Within r2SCAN+U, CuNi3O4 (space group C2/m, No. 12) (remark: the magnetic order is undecided) is found to have a magnetic moment per atom of 0.12 μB per atom. Mn3Zn2 (space group P4/mmm) was studied in r²SCAN (remark: the magnetic order is undecided), where its magnetic moment per atom equals 0.77 μB per atom. Within r²SCAN, LiYCuZn (space group P4/nmm) is found to have a magnetic moment per atom of 0.00 μB per atom. Ag3Rh (space group P-6m2, No. 187) was studied in PBE (remark: doubtful), where its magnetic moment per atom equals 0.10 μB per atom. Within r2SCAN+U, MoNiO4 (space group I4_1md, No. 109) is found to have a magnetic moment per atom of 0.33 μB per atom. Within r²SCAN, LiSe (space group P6_3/mmc, No. 194) is found to have a magnetic moment per atom of 0.00 μB per atom. FeH3O3 (space group P6_3, No. 173) was studied in r2SCAN+rVV10, where its magnetic moment per atom equals 0.00 μB per atom. Mn4NaP3 (space group P4/mmm, No. 123) was studied in r²SCAN, where its magnetic moment per atom equals 0.00 μB per atom. Within PBE, MnP-type VAs (space group Pnma) is found to have a magnetic moment per atom of 0.00 μB per atom. Within RPBE, Fe2SnGe (space group P-6m2) is found to have a magnetic moment per atom of 0.78 μB per atom. ClNbS (space group P6_3mc, No. 186) was studied in vdW-DF-cx, where its magnetic moment per atom equals 0.00 μB per atom. Within PBEsol, B3Ca3LaO9 (space group Ama2, No. 40) is found to have a magnetic moment per atom of 0.00 μB per atom.